Simulation summary

Crystal  Space group  System  Method  Remark  Result
B-Ta₂O₅  -  Wᵢ  r2SCAN with HSE06 band edges  further charges may be stable  no. of unpaired e⁻ (charge +6) 0.00; no. of unpaired e⁻ (charge +5) 1; no. of unpaired e⁻ (charge +4) 0.00; no. of unpaired e⁻ (charge +2) 0.00; no. of unpaired e⁻ (charge +1) 1; no. of unpaired e⁻ (charge 0) 0.00
AlCuTeSe  Cc  V_Al  r2SCAN with HSE06 band edges  further charges may be stable  no. of unpaired e⁻ (charge -1) 0.00; no. of unpaired e⁻ (charge -2) 1; no. of unpaired e⁻ (charge -3) 0.00
InCdPS  R3m  V_Cd  r2SCAN+rVV10 with HSE06 band edges  -  no. of unpaired e⁻ (charge -1) 1; no. of unpaired e⁻ (charge -2) 0.00
ZnBa₂Ge₂O₇  P4̄2₁m  Sb_Ge  r2SCAN with HSE06 band edges  -  no. of unpaired e⁻ (charge +1) 0.00; no. of unpaired e⁻ (charge 0) 1; no. of unpaired e⁻ (charge -1) 0.00